Hf2MnGe2 (C2/m)
functional: r2SCAN
Ge 4p PDOS per atom integrated over occupied states: 3.1
barycentre of the filled part of the Ge 4p band referenced to the Fermi energy: -3.73 eV

Ti4CAs2N (P-3m1)
functional: r2SCAN
Ti 3d PDOS per atom integrated over occupied states: 2.8
barycentre of the filled part of the Ti 3d band referenced to the Fermi energy: -2.61 eV
C 2p PDOS per atom integrated over occupied states: 3.4
barycentre of the filled part of the C 2p band referenced to the Fermi energy: -3.33 eV
As 4s PDOS per atom integrated over occupied states: 1.6
barycentre of the filled part of the As 4s band referenced to the Fermi energy: -11.33 eV